Compound & Symmetry & Functional & Remark & Magnetic moment per formula unit [μB] \\
\hline
CoSi$_{2}$ & P6/mmm & WC & doubtful & 0.00 \\
SrTeSe$_{3}$ & Pnma & r²SCAN+rVV10 & - & 0.00 \\